[PBEsol+DMFT] CuMoO4-III(100) surface, d_slab = 13.9 Å (remark: not the ground state): Sommerfeld constant = 30.726 mJ/(mol K²)
[DFT (PBEsol)] Zr3TaN (#221): min. optical phonon freq. at Γ (imag. as negative) = 131.0 cm^-1, mean linear thermal expansivity at room temperature = 5.394 ×10⁻⁶ K⁻¹, Grüneisen constant γ at room temperature = 1.282, heat capacity at constant pressure (300 K) = 112.35 J/(mol K), 298.15 K entropy = 153.15 J/(mol K)
[r2SCAN meta-GGA] PdCr3S6 (R-3): energy above the hull (EAH) = 73 meV per atom, cohesive energy (E_coh) = 4.04 eV/atom, total DOS at the Fermi energy = 0.38 per eV per atom, band value of the electronic specific heat coefficient = 8.9 mJ/(mol K²), theoretical density = 4.28 g/cm3
[r2SCAN meta-GGA] Co3Ni2Ir2 (#12): energy above the hull (EAH) = 37 meV per atom, cohesive energy (E_coh) = 5.37 eV/atom, total DOS at the Fermi energy = 0.74 per eV per atom, band value of the electronic specific heat coefficient = 12.25 mJ/(mol K²), theoretical density = 13.44 g/cm3, DFT+SOC formation energy = 0.016 eV/atom
[PBEsol+DMFT] MoVTe4 (#187), -3% uniaxial deformation along [1-100]: Sommerfeld constant = 19.134 mJ/(mol K²)
[r2SCAN+rVV10] ErCl3 (#12): Cv (T = 50 K) = 36.8 J/(mol K), Cv (T = 100 K) = 65.2 J/(mol K), Cv (T = 200 K) = 87.6 J/(mol K), Cv (T = 298 K) = 94.0 J/(mol K), Cv (T = 600 K) = 98.4 J/(mol K), Cv (T = 1000 K) = 99.2 J/(mol K) [experimental value: heat capacity = 100 J/(mol K) (298 K)]
[a learned potential, harmonic, at constant volume, without any electrons' part, on a structure that the potential relaxed and DFT didn't] β-AgVO3 (#8): lattice specific heat Cv at 298 K (harmonic phonons, ML potential) = 96.0 J/(mol K)
[r2SCAN meta-GGA] YNbN2 (#194): Cv (T = 50 K) = 6.4 J/(mol K), Cv (T = 100 K) = 26.0 J/(mol K), Cv (T = 200 K) = 57.6 J/(mol K), Cv (T = 298 K) = 75.2 J/(mol K), Cv (T = 600 K) = 92.4 J/(mol K), Cv (T = 1000 K) = 96.8 J/(mol K)
[r2SCAN meta-GGA] Ti2Pt8Ge (Immm): energy above the hull (EAH) = 85 meV per atom, cohesive energy (E_coh) = 6.04 eV/atom, total DOS at the Fermi energy = 0.23 per eV per atom, band value of the electronic specific heat coefficient = 5.9 mJ/(mol K²), theoretical density = 16.8 g/cm3, DFT+SOC formation energy = -0.676 eV/atom
[r2SCAN meta-GGA] NbWIrPt (#47): energy above the hull (EAH) = 67 meV per atom, cohesive energy (E_coh) = 7.27 eV/atom, total DOS at the Fermi energy = 0.44 per eV per atom, band value of the electronic specific heat coefficient = 4.16 mJ/(mol K²), theoretical density = 17.82 g/cm3, DFT+SOC formation energy = -0.464 eV/atom
[r2SCAN meta-GGA] Y2Pd4CuP3 (#115): energy above the hull (EAH) = 107 meV per atom, cohesive energy (E_coh) = 4.78 eV/atom, total DOS at the Fermi energy = 0.37 per eV per atom, band value of the electronic specific heat coefficient = 8.6 mJ/(mol K²), theoretical density = 7.54 g/cm3
[r2SCAN+rVV10] KHC2O4 (#14): Cv (T = 50 K) = 31.2 J/(mol K), Cv (T = 100 K) = 62.4 J/(mol K), Cv (T = 200 K) = 92.8 J/(mol K), Cv (T = 298 K) = 112.0 J/(mol K), Cv (T = 600 K) = 151.2 J/(mol K), Cv (T = 1000 K) = 175.2 J/(mol K)